crystal  space group  system  theory  work function Φ [eV]
NiCoAs  P-62m  (10-10) face, 15.6 Å thick  HSE06  4.86
AlMnSi  I4mm  (101) face, Al termination above Mn  r²SCAN  4.43
RhNbBaAs₂  I-4m2  (103) face, a half-occupied layer of Rh termination above Nb  r²SCAN  3.50
Heusler InZrNi₂  -  (100) face, a half-occupied layer of Ni termination above ZrIn  r²SCAN  4.26
RhLuGe  Pnma  (201) face  r2SCAN+rVV10  4.00
Ru₂SmGe₂  I4/mmm  (101) face, a half-occupied layer of Sm termination above Ru  r²SCAN  3.67
Al₂Cu₃Pd₄  I4/mmm  (109) face  PBEsol  4.90
Mg4GaSn5  P4/mmm  (101) surface, 9.9 Å film  r²SCAN  3.80
Al₂Pt₆Ni  Fmmm  (133) face  r²SCAN  5.17
Co₅V₄Sb₅  I-4  (312) face, Co termination above V₄Co₃Sb₄  r²SCAN  4.43
GaNiTi  P-62m  (11-20) face, 2 Ni (out of 3 Ni) termination above Ti  r²SCAN  4.61
Ga₃Fe₂Mn  P4/mmm  (110) face  r²SCAN  4.49
Al₂NiSr  Cmcm  (041) face, spin-restricted  r²SCAN  3.36
ThCr2Si2-type Rh₂BaAs₂  -  (101) face, As termination above Rh  r²SCAN  4.04
Ru₅Nb₃B₂  P4/mbm  (210) face, 2 B (out of Ru₂B₂) termination above Ru  r²SCAN  4.63
Zr6C3N2  C2/m  (001) surface, ending in 3 Zr over 3 C  r²SCAN  4.52